Simulation summary

Calculations on MoIr₅ (space group No. 65) with HSE12s yield a volume of the conventional unit cell (12 atoms) of 168.4 Å³.

Calculations on ScMgZn₁₇ (space group No. 160) with r2SCAN yield a volume of the conventional unit cell (hexagonal axes) of 858.4 Å³ and a number of formula units Z of 3.